compound  symmetry  theory  average volume per atom [Å³/atom]
HgB4O7  Pmn21  r²SCAN  8.2
rhombohedral Na3Cr3TiSe8  R-3m  r²SCAN  21.9
SmAgUO5  P21/c  r2SCAN+rVV10  14.4
orthorhombic HfTiVSi2Ge  Pmmn  GGA-PBEsol  15.0